DFT results

TaTiW2 (space group P4/mmm) (1 + 1 superlattice) was studied in TM, where its density of states within about 0.4 eV of the Fermi energy equals 1.171 states/eV per atom.